SrSnO2 (C2/c)
functional: HSE06 with spin-orbit coupling where it matters, at 300 K
hole density-of-states effective mass (HSE06): 1.13 m0